NaBeNi4Al6O18 in P21/m, #11
functional: DFT-r2SCAN
magnetic moment: 0.00 μB/formula unit

Co3SnN in Pm-3m, #221
functional: DFT-r2SCAN
magnetic moment: 3.6 μB/formula unit

Mn7ZnO12 in R-3
functional: DFT-r2SCAN
remark: another spin order may be lower
magnetic moment: 27.0 μB/formula unit

PbZn2SnO6 in R3, #146
functional: r2SCAN+rVV10
magnetic moment: 0.00 μB/formula unit

KEuHgBi in F-43m, #216
functional: r2SCAN+rVV10
magnetic moment: 7.0 μB/formula unit

Ba2RhHfO6 in Fm-3m, #225
functional: DFT-r2SCAN
magnetic moment: 1.0 μB/formula unit

NbWS4 in Pm
functional: rev-vdW-DF2
magnetic moment: 0.00 μB/formula unit

Mg3MnO4 in Cmmm, #65
functional: r2SCAN+rVV10
magnetic moment: 0.00 μB/formula unit

FePdPtAu5 in Pmm2, #25
functional: DFT-r2SCAN
remark: not the ground state
magnetic moment: 3.74 μB/formula unit

KCoAu3C6N6 in P312, #149
functional: DFT (LDA)
remark: doubtful: the run may have ended in a false, metastable or unconverged electronic or spin state
magnetic moment: 1.00 μB/formula unit

RuZn3 in I4/mmm, #139
functional: DFT-r2SCAN
magnetic moment: 0.46 μB/formula unit

BiCuS in Pnma, #62
functional: revTPSS
magnetic moment: 0.00 μB/formula unit